Simulation summary

CaPd5Sb2 (space group Immm) by DFT-r2SCAN → volume 19.5 Å³ per atom
Ir2RhSi2 (space group P-3m1, #164) by DFT-r2SCAN → bulk modulus 250 GPa
Pm-3m CsCl(110) on P3221 SiO2(10-11), fit 2 by r2SCAN+rVV10 → shortest distance across 2.12 Å
anhydrite-type sodium perchlorate by DFT-r2SCAN → mean on site force constant (Na) 35 N/m, mean on site force constant (Cl) 1354 N/m, mean on site force constant (O) 355 N/m
C8H8Cl2CuNO2 (space group P-1, #2) by r2SCAN+rVV10 → nearest neighbours (H–O) 1.01 Å, nearest neighbours (N–H) 1.03 Å, nearest neighbours (H–C) 1.08 Å, nearest neighbours (C–O) 1.24 Å, nearest neighbours (C–C) 1.37 Å, nearest neighbours (Cu–C) 2.02 Å
SrMgZnSn2 (space group P4/nmm) by DFT-r2SCAN → density 5.29 g/cm³, energy above competing phases -24 meV/atom, cohesive energy 2.76 eV/atom, states at Fermi level 0.24 per eV per atom
Ni3RuSiGe (space group P-6m2, #187) by DFT-PBEsol → energy of formation -0.31 eV per atom
AuBa2P (space group Fm-3m, #225) by DFT-HSE06 → computed band gap 1.03 eV